Computed values

| formula | symmetry | case | method | remark | result |
|---|---|---|---|---|---|
| chalcopyrite AlCuSe$_{2}$ | - | V$_{Se}$ | r2SCAN with HSE06 band edges | - | zero-phonon line (ZPL) for hole capture at q = -1 1.59 eV; relaxation energy E$_{rel}$ (hole capture, initial charge -1) 0.22 eV; average phonon energy for hole capture in charge state -1 25 meV; lower limit of the Huang-Rhys parameter for hole capture at q = -1 8.7; classical barrier ΔE$_{b}$ for non-radiative hole capture in the -1 charge state 2.11 eV; emission peak energy for radiative hole capture in charge state -1 1.37 eV |
| Na3SmBr6 | R-3 | Hf on Sm's site | r2SCAN+rVV10 with HSE06 band edges | - | zero-phonon line (ZPL) for hole capture at q = 0 3.91 eV; relaxation energy E$_{rel}$ (hole capture, initial charge 0) 0.70 eV; average phonon energy for hole capture in charge state 0 23 meV; lower limit of the Huang-Rhys parameter for hole capture at q = 0 31.0; classical barrier ΔE$_{b}$ for non-radiative hole capture in the 0 charge state 3.67 eV; emission peak energy for radiative hole capture in charge state 0 3.21 eV |
| apatite-type Ba$_{5}$FO$_{12}$V$_{3}$ | - | O$_{F}$ | r2SCAN with HSE06 band edges | - | 0–0 transition energy for electron capture starting from charge state 0 3.08 eV; E$_{rel}$ (e⁻ capture at q = 0) 1.14 eV; average phonon energy for electron capture in charge state 0 32 meV; S (Huang–Rhys, lower bound) for e⁻ capture at q = 0 36.0; luminescence band maximum for radiative capture of an electron by the defect with charge 0 1.93 eV |
| HfO$_{2}$ | Pca2$_{1}$ | vanadium on the hafnium site | hybrid DFT (HSE06) | - | 0–0 transition energy for electron capture starting from charge state 0 3.75 eV; E$_{rel}$ (e⁻ capture at q = 0) 1.48 eV; average phonon energy for electron capture in charge state 0 73 meV; S (Huang–Rhys, lower bound) for e⁻ capture at q = 0 20.2; configuration-coordinate crossing-point barrier for electron capture by the 0 charge state 0.86 eV; luminescence band maximum for radiative capture of an electron by the defect with charge 0 2.26 eV |
| AgInO$_{8}$W$_{2}$ | P2/c | V$_{O}$, Wyckoff position 4g (0.15, 0.13, 0.62) | r2SCAN with HSE06 band edges | - | zero-phonon line (ZPL) for hole capture at q = +1 1.92 eV; relaxation energy E$_{rel}$ (hole capture, initial charge +1) 0.90 eV; average phonon energy for hole capture in charge state +1 66 meV; lower limit of the Huang-Rhys parameter for hole capture at q = +1 13.6; classical barrier ΔE$_{b}$ for non-radiative hole capture in the +1 charge state 0.29 eV; emission peak energy for radiative hole capture in charge state +1 1.03 eV |
| LiO$_{2}$Sc | I4$_{1}$/amd | O$_{i}$ | r2SCAN with HSE06 band edges | - | zero-phonon line (ZPL) for hole capture at q = -2 3.20 eV; relaxation energy E$_{rel}$ (hole capture, initial charge -2) 1.75 eV; emission peak energy for radiative hole capture in charge state -2 1.45 eV; spectral width of the emission at T = 300 K (h⁺ capture, initial q = -2) 0.82 eV |
| ordered Cd$_{0.5}$Zn$_{0.5}$Se | Pmn2$_{1}$ | Cd$_{i}$ | r2SCAN+rVV10 with HSE06 band edges | further charges may be stable | zero-phonon line (ZPL) for hole capture at q = +1 1.34 eV; relaxation energy E$_{rel}$ (hole capture, initial charge +1) 0.39 eV; average phonon energy for hole capture in charge state +1 19 meV; lower limit of the Huang-Rhys parameter for hole capture at q = +1 20.3; classical barrier ΔE$_{b}$ for non-radiative hole capture in the +1 charge state 0.58 eV; emission peak energy for radiative hole capture in charge state +1 0.95 eV |
| ordered CdSe$_{0.5}$S$_{0.5}$ | P3m1 | V$_{S}$ | r2SCAN+rVV10 with HSE06 band edges | further charges may be stable | zero-phonon line (ZPL) for hole capture at q = +1 1.31 eV; classical barrier ΔE$_{b}$ for non-radiative hole capture in the +1 charge state 0.00 eV |
| ordered Mg$_{0.5}$Zn$_{0.5}$Se | Pmn2$_{1}$ | Li$_{Zn}$ | r2SCAN+rVV10 with HSE06 band edges | further charges may be stable | 0–0 transition energy for electron capture starting from charge state 0 2.47 eV; E$_{rel}$ (e⁻ capture at q = 0) 0.46 eV; average phonon energy for electron capture in charge state 0 26 meV; S (Huang–Rhys, lower bound) for e⁻ capture at q = 0 17.3; configuration-coordinate crossing-point barrier for electron capture by the 0 charge state 2.23 eV; luminescence band maximum for radiative capture of an electron by the defect with charge 0 2.02 eV |
| CuNb13O33 | C2/m | Nb on Cu's site | r2SCAN with HSE06 band edges | further charges may be stable; By its imaginary polar vibration the perfect crystal would distort at 0 K, and these numbers are for the undistorted form | 0–0 transition energy for electron capture starting from charge state +4 1.02 eV; E$_{rel}$ (e⁻ capture at q = +4) 0.75 eV; average phonon energy for electron capture in charge state +4 61 meV; S (Huang–Rhys, lower bound) for e⁻ capture at q = +4 12.2; configuration-coordinate crossing-point barrier for electron capture by the +4 charge state 0.02 eV |
| wurtzite AlN | P6$_{3}$mc | Pd$_{Al}$ | DD-RSH-CAM | - | 0–0 transition energy for electron capture starting from charge state 0 3.45 eV; E$_{rel}$ (e⁻ capture at q = 0) 0.62 eV; average phonon energy for electron capture in charge state 0 87 meV; S (Huang–Rhys, lower bound) for e⁻ capture at q = 0 7.2; configuration-coordinate crossing-point barrier for electron capture by the 0 charge state 3.23 eV; luminescence band maximum for radiative capture of an electron by the defect with charge 0 2.83 eV |
| Na2UF8 | I4/mmm | Na vacancy | r2SCAN with HSE06 band edges | - | 0–0 transition energy for electron capture starting from charge state 0 3.25 eV |
| C$_{13}$H$_{8}$AgF$_{3}$N$_{2}$O$_{3}$S$_{2}$ | P$\bar{1}$ | V$_{F}$, atomic position 2i: 0.33, 0.92, 0.91 | r2SCAN+rVV10 with HSE06 band edges | - | zero-phonon line (ZPL) for hole capture at q = -1 2.93 eV; relaxation energy E$_{rel}$ (hole capture, initial charge -1) 1.30 eV; average phonon energy for hole capture in charge state -1 81 meV; classical barrier ΔE$_{b}$ for non-radiative hole capture in the -1 charge state 0.51 eV; emission peak energy for radiative hole capture in charge state -1 1.63 eV; spectral width of the emission at T = 300 K (h⁺ capture, initial q = -1) 0.80 eV |
| Zn4O(AsO4)2 | P21/c | interstitial O | r2SCAN with HSE06 band edges | - | 0–0 transition energy for electron capture starting from charge state -1 1.43 eV; E$_{rel}$ (e⁻ capture at q = -1) 1.12 eV; average phonon energy for electron capture in charge state -1 59 meV; S (Huang–Rhys, lower bound) for e⁻ capture at q = -1 19.1; configuration-coordinate crossing-point barrier for electron capture by the -1 charge state 0.02 eV |
| WMoS4 | Amm2 | Ni on W's site | r2SCAN+rVV10 with HSE06 band edges | - | 0–0 transition energy for electron capture starting from charge state 0 0.96 eV; E$_{rel}$ (e⁻ capture at q = 0) 0.04 eV; luminescence band maximum for radiative capture of an electron by the defect with charge 0 0.92 eV; photoluminescence linewidth at 300 K for recombination of a conduction-band electron with the defect in charge state 0 0.11 eV |
| Mo$_{2}$O$_{7}$Zn | P2$_{1}$ | H$_{i}$ | r2SCAN with HSE06 band edges | - | zero-phonon line (ZPL) for hole capture at q = 0 3.48 eV; relaxation energy E$_{rel}$ (hole capture, initial charge 0) 0.77 eV; average phonon energy for hole capture in charge state 0 92 meV; lower limit of the Huang-Rhys parameter for hole capture at q = 0 8.3; classical barrier ΔE$_{b}$ for non-radiative hole capture in the 0 charge state 2.40 eV; emission peak energy for radiative hole capture in charge state 0 2.71 eV |